DFT results

Crystal & Space group & System & Theory & Remark & Result \\
\hline
P$_4$ON$_6$ & Pnnm, No. 58 & Vac$_{\mathrm{N}}$ defect, Wyckoff site 8h, x = 0.18, y = 0.88, z = 0.3, in equilibrium with the competing phases the compound would decompose into & r2SCAN with HSE06 band edges & further charges may be stable & formation energy with the Fermi level at midgap 1.98 eV \\
ScAgSe2 & P212121 & (100) surface, 6.0 Å film & r2SCAN & - & surface ionization potential (IP) 5.49 eV \\